FrCdI2Cl (space group P4/mmm) | LDA (remark: doubtful: it includes the strain energy of another functional's geometry) | energy of mixing from FrCdCl3 and FrCdI3 in the Pm-3m structure 21.77 meV/atom